First-principles data

formula & space group & system & method & remark & result \\
\hline
Fe$_{3}$Ir & Pmmn & - & r2SCAN & - & rigidity modulus 71.6 GPa; Young modulus 190 GPa; transverse contraction ratio 0.33; density ρ 11.9 g/cm^3; bulk modulus −V(∂P/∂V) 186 GPa; universal anisotropy index A^U 2.1 \\
Ba$_{5}$N$_{6}$Ti$_{2}$ & P$\bar{1}$ & - & r2SCAN & - & formation energy per atom -1.2 eV/atom \\
AsGeRu$_{2}$ & Pmc2$_{1}$ & - & r2SCAN & - & DOS(E$_{F}$) 0.36 per eV per atom \\
As$_{2}$ISb$_{5}$Ta$_{10}$ & Pm & - & r2SCAN+rVV10 & - & rigidity modulus 66 GPa; Young modulus 168 GPa \\
quaternary Heusler AlCoFeTi & - & - & r2SCAN with spin–orbit coupling & The undoped crystal's own electrons and holes change the coefficient by 10 μV/K or more up to 10¹⁹ per cm³ at 600 K and up to 10²⁰ at 900 K, and the second set's often at heavier doping and lower temperature too. Those values hang on the gap, and on giving electrons and holes the same relaxation time. HSE06 gives these bands a gap of 1.43 eV & undoped Seebeck coefficient α at room temperature (scattering rate ∝ DOS) 643 μV K⁻¹; undoped Seebeck coefficient α at 600 K (scattering rate ∝ DOS) 336 μV K⁻¹; undoped Seebeck coefficient α at 900 K (scattering rate ∝ DOS) 227 μV K⁻¹ \\
PdAgAl2 & Fm-3m & - & r2SCAN & - & ħω_p 7.68 eV; rms Fermi velocity ⟨v_F²⟩^(1/2) 13.0 ×10⁵ m/s; ρ·λ 10.9 ×10⁻¹⁶ Ω m² \\
Cr$_{3}$MnO$_{24}$P$_{6}$Te$_{2}$ & P1 & - & r2SCAN+U shifted to the HSE06 gap & - & calculated optical absorption onset relative to E$_{g}$ 0.02 eV; absorption threshold for vertical transitions at α = 10 μm⁻¹ 2.81 eV; α at 589 nm (direct transitions only) 0.00 per μm; ideal solar cell efficiency for a 0.5 μm thick absorber with direct absorption only 14.6 % \\
InPdRhTi & F$\bar{4}$3m & - & r2SCAN & - & reflectance trough wavelength 520 nm; dip reflectivity R$_{dip}$ 42 % \\
Mo$_{3}$S$_{3}$SeTe$_{2}$ & Cm & 2D form, layer count 1 & rVV10 & - & energy of cleavage 0.5 J/m² \\
MoNa$_{3}$O$_{8}$Y$_{3}$ & C2/m & - & HSE06 & - & calculated energy band gap 1.9 eV \\
GeOSe & P2$_{1}$/c & electrons in the conduction band & r2SCAN with spin–orbit coupling & - & highest power factor normalised by the relaxation time at room temperature 5.7 ×10¹⁰ W/(m K² s); highest power factor normalised by the relaxation time at 600 K 16 ×10¹⁰ W/(m K² s); highest power factor normalised by the relaxation time at 900 K 29 ×10¹⁰ W/(m K² s) \\
NNb$_{3}$Si & Cmcm & - & r2SCAN & - & ε$_{2}$ at 0.5 eV excluding the intraband (Drude) term 76; ε$_{2}$ at 0.75 eV excluding the intraband (Drude) term 54; ε$_{2}$ at 1 eV excluding the intraband (Drude) term 50; ε$_{2}$ at 1.25 eV excluding the intraband (Drude) term 39; ε$_{2}$ at 1.5 eV excluding the intraband (Drude) term 30; ε$_{2}$ at 2 eV excluding the intraband (Drude) term 23 \\